DFT results

Q: What does PBE+D3(BJ) give for HfTiBr8 (P2, no. 3)?
A: The unit cell volume is 307.6 Å³ and the number of formula units Z is 1.

Q: What does PET-OMAD-S (machine-learned potential) give for Bi2TiAlO6 (I4/m, no. 87)?
A: The unit cell volume is 227.4 Å³, the number of atoms in the cell is 20 and the volume per atom is 11.37 Å³.

Task: estimate the r2SCAN+rVV10 result for pyrochlore tungstic oxide.
Answer: cell volume V (Z = 16) 1071 Å³

Q: What does r²SCAN give for PdSbO4 (I4_1md, no. 109)?
A: The cell volume (24 atoms) is 277.4 Å³.

Q: What does r²SCAN give for Sc2VON2 (P3m1, no. 156)?
A: The cell volume V is 64.02 Å³, the number of atoms in the cell is 6 and the volume per atom is 10.67 Å³.

Task: estimate the PBE+D3 result for Al3PAsSb (P3m1).
Answer: cell volume 146.1 Å³ and number of atoms in the cell 6

Q: What does r²SCAN give for Nb4Ni3 (P6/mmm, no. 191)?
A: The cell volume V (Z = 1) is 102.2 Å³.

Task: estimate the r²SCAN result for VFeNi2 (P4/mmm).
Answer: unit cell volume 45.36 Å³, number of atoms in the cell 4 and volume per atom 11.34 Å³